Computed values

Crystal; Space group; Theory; Result
C15 SmRh₂; -; r2SCAN0; cell volume (24 atoms) 421.9 Å³
orthorhombic Ag2 Be1 O4 Si1; Pca2₁; HSE06; "cell volume 717.4 Å³; number of atoms in the cell 64; volume per atom 11.21 Å³"
MgSnO2; P4mm; vdW-DF-cx; cell volume (4 atoms) 69.93 Å³
triclinic Ca3 Hf3 P4 Sb2; P-1; PET-MAD-S 1.6 (machine-learned potential); "cell volume 277.0 Å³; number of formula units Z 1; volume per atom 23.08 Å³"
monoclinic lanthanum yttrium oxide (LaY₃O₆); Cm; MACE-MPA-0 (machine-learned potential); "cell volume 292.1 Å³; number of formula units Z 2"
ZnSn; Pm-3m; r2SCAN; "cell volume 42.67 Å³; number of atoms in the cell 2"
rhombohedral Cd2 S1 Se1; R-3m; PET-OMat-S (machine-learned potential); "cell volume (hexagonal axes) 267.2 Å³; number of formula units Z 3"
HfTlAlBi2; P-4m2; PBE; "cell volume 165.5 Å³; number of atoms in the cell 5; volume per atom 33.10 Å³"
orthorhombic trinickel boride; Pnma; RPBE; "cell volume (16 atoms) 155.0 Å³; volume per atom 9.690 Å³"
Cd3Sn2ZnO6; P4mm; rVV10; "cell volume 198.7 Å³; number of formula units Z 1"
monoclinic hafnium nickel phosphide (Hf₂NiP); P2₁/m; MACE-MPA-0 (machine-learned potential); cell volume (8 atoms) 129.1 Å³
zinc-blende SnGe; -; PBEsol; "cell volume 230.4 Å³; number of formula units Z 4; volume per atom 28.80 Å³"